With r2SCAN+U, we obtain for the (100) VP2O7 surface (space group P2_1) (O termination above O, from the bulk band edges) a surface EA of 7.1 eV.

Calculations on the (20-1) surface of Cu2B2SeS3 (space group C2) (ending in S over B, from the bulk band edges) with r²SCAN yield a surface EA of 3.7 eV.

Calculations on the (001) BaSn2S5 surface (space group Pccn) (Ba termination above 3 S, from the bulk band edges) with r2SCAN+rVV10 yield a surface EA of 3.6 eV.

Calculations on the (001) orthorhombic LaYO3 surface (film 8.8 angstroms in thickness) with r2SCAN+D3(BJ)-ATM yield a surface EA of 1.6 eV.

Calculations on an isolated sheet of WMoTe4 (space group Cmm2) (2 ML) with HSE06 yield a surface EA of 3.6 eV.

Calculations on the (010) Zn2MnTa2O8 surface (space group C2/c) (4 O termination above 2 O, from the bulk band edges) with HSE06 yield a surface EA of 2.3 eV.

With HSE06, we obtain for the (010) Ca2AlBiO6 surface (space group P2_1/c) (film 5.6 angstroms in thickness) a surface EA of 3.6 eV.

With HSE06, we obtain for the (11-1) Be2Sn2As3P surface (space group C2) (As termination above BeSn, from the bulk band edges) a surface EA of 3.9 eV.

With r2SCAN+rVV10, we obtain for the (100) surface of C14H14Cl2N4Pb (space group P2/c) (ending in half a plane of Cl over half a plane of Pb, H, half a plane of Cl and C, from the bulk band edges) a surface EA of 4.2 eV.

With PBEsol, we obtain for a sheet of HfS2 an EA of 5.1 eV.

Calculations on the (11-20) HgZnSeTe surface (space group P3m1) (film 10.7 angstroms in thickness) with PBEsol yield a surface EA of 4.3 eV.

With r²SCAN, we obtain for the (001) Ca2SiF8 surface (space group C2/m) (Ca termination above 3 F, from the bulk band edges) a surface EA of -0.6 eV.

Calculations on the (001) pyrite-type GeN2 surface (film 9.4 angstroms in thickness) with LDA yield a surface EA of 4.1 eV.

Calculations on the (11-20) LiRaFeF6 surface (space group P312) (film 5.3 angstroms in thickness) with HSE06 yield a surface EA of 3.5 eV.

Calculations on an isolated sheet of SnGeS3 (space group P2_1/c) (1-layer-thick film) with r²SCAN yield a surface EA of 3.6 eV.

With r²SCAN, we obtain for the (10-11) Ba4IrO6 surface (space group R-3c) (Ba termination above 2 O, from the bulk band edges) a surface EA of 2.5 eV.